r²SCAN predicts that orthorhombic Pt3Bi2Sb [Cmcm, #63] has a mean Pt Bader volume of 22.0 Å^3, a mean Bi Bader volume of 23.5 Å^3 and a mean Sb Bader volume of 20.7 Å^3.

r2SCAN+U gives triclinic Li7W5O16 [P-1, #2] an average volume per atom of 11 Å3/atom.

r2SCAN with hybrid band edges gives amorphous Sc0.9Ca0.1O1.45 on 4H-SiC (remark: a learned potential made the glass; this method failed a lab check: barrier for electrons) a conduction-band offset ΔEc (Sc0.9Ca0.1O1.45 relative to 4H-SiC) of 0.616 eV.

r²SCAN predicts that Ti(PO4)F [C2/c] (at 300 K) has an a-axis κph within one 100 nm crystallite of 7.3 W/m-K, a lattice contribution to the thermal conductivity along b within one grain of size 100 nm of 2.8 W/m-K and a κL along c in a single 100 nm grain of 6.5 W/m-K.

r2SCAN with HSE06 band edges predicts that O on P's site in β-RuP4 [P-1] (site 2i at 0.27 0.43 0.45, in the growth that favours it most) has a formation energy (EF = Eg/2) of 2.24 eV.

r²SCAN predicts that tetragonal Y2Fe2Al [P4/mbm, #127] has an Y 4d projected DOS at the Fermi level (states/eV per Y atom) of 0.54, a Fe 3d projected DOS at the Fermi level (states/eV per Fe atom) of 0.54 and an Al 3p projected DOS at the Fermi level (states/eV per Al atom) of 0.49.

r2SCAN+rVV10 predicts that monoclinic K2ThCl6 [P21/c, #14] has a Vzz at the K nucleus of -0.65 ×10²¹ V/m², a ηQ(K) of 0.10, an absolute value of the nuclear quadrupole coupling constant of potassium of 0.949 MHz, a highest-frequency K NQR line of 0.475 MHz, a Vzz at the Th nucleus of -5.29 ×10²¹ V/m² and a ηQ(Th) of 0.83.

r²SCAN gives hexagonal HfMoP [P-62m, #189] a root-mean-square displacement of Hf along one axis at 298 K of 0.057 angstrom, a root-mean-square displacement of Mo along one axis at 298 K of 0.050 angstrom and a root-mean-square displacement of P along one axis at 298 K of 0.059 angstrom.

r²SCAN gives BaMg6In6 [Immm] a CIELAB lightness L* of 89, an a* of -1, a b* value of -1 and a C* (CIELAB color) of 1.

r2SCAN+rVV10 gives triclinic (C12H14N2)Cl2 [P-1, #2] a me* of 2.30 m0.

r²SCAN predicts that Sc2VCo5B2 [P4/mbm] has a scandium site moment of -0.12 μ_B, a vanadium site moment of 0.27 μ_B and a boron site moment of -0.04 μ_B.

r2SCAN+rVV10 with HSE06 band edges predicts that MgAl2O4(100) on a Si(110) substrate, fit 3 has a valence band offset of MgAl2O4 with respect to Si of -4.15 eV and a conduction band offset of MgAl2O4 with respect to Si of 2.01 eV.

r²SCAN predicts that monoclinic W2CuP3 [C2/m, #12] has an average volume per atom of 14 Å3/atom.

r²SCAN gives NiAs-type NbS ((10-10) biaxial strain, ε = +3%) (remark: without LO-TO splitting) a highest-frequency Γ mode without LO–TO splitting of 346 cm-1.

HSE06 gives Y2PaMoO8 [Cmmm] a largest sphere-integrated Mo moment magnitude of 0.50 μ_B.

r²SCAN gives monoclinic K2Cu2GeS4 [P2/c, #13] a root-mean-square displacement of K along one axis at 0 K of 0.068 angstrom, a root-mean-square displacement of Cu along one axis at 0 K of 0.059 angstrom, a root-mean-square displacement of Ge along one axis at 0 K of 0.043 angstrom and a root-mean-square displacement of S along one axis at 0 K of 0.055 angstrom.

HSE06 + spin-orbit coupling gives electrons in tetragonal MgBeSe2 [I-42d, #122] a peak relaxation-time-normalized power factor at 300 K of 7.2 ×10¹⁰ W/(m K² s), a peak relaxation-time-normalized power factor at 600 K of 23 ×10¹⁰ W/(m K² s) and a peak relaxation-time-normalized power factor at 900 K of 43 ×10¹⁰ W/(m K² s).

PBEsol predicts that tetragonal BaAgGa3 [I4mm, #107] ([001]–[100] shear strain: +3.38%) has a density of states N(E) averaged over approximately EF ± 0.2 eV of 0.417 states/eV per atom, an energy relative to the unstrained structure of 3.056 meV atom⁻¹ and a shearing stress (τ) of 1.249 GPa.

r2SCAN+rVV10 predicts that the (010) facet of orthorhombic CsTmSiS4 [P212121, #19] (terminated by a half layer of S, with S beneath) has an E_surf of 0.4 J/m2.

r²SCAN gives trigonal Lu3Sb2S [P-3m1, #164] a formation energy from the elements of -1.5 eV atom⁻¹.

PBEsol predicts that orthorhombic In4GaP3Sb2 [Imm2, #44] has a Voigt–Reuss–Hill shear modulus of 27.57 GPa, a modulus of elasticity (Hill average) of 71.26 GPa, a ν (Hill average) of 0.292, an empirical-model Hv of 4.163 GPa, a polycrystalline longitudinal elastic wave velocity vl of 4.253 km s⁻¹ and a polycrystalline transverse sound velocity of 2.304 km s⁻¹.

WC+SOC gives tetragonal ScPt2Cd [P4/mmm, #123] a density of states N(E) averaged over approximately EF ± 0.2 eV of 0.269 states/eV per atom and a ⟨vF⟩ of 7.542 10⁵ m/s.

PBEsol gives tetragonal Cs2AsCl5 [I4mm, #107] (cell parameters taken from Fr2AsCl5) a total (electronic + ionic) dielectric constant of 8.

r²SCAN gives the (100) surface of Rh2ZnIn2 [P4/mbm] (9.8 Å film) a theoretical band gap of 0.0 eV.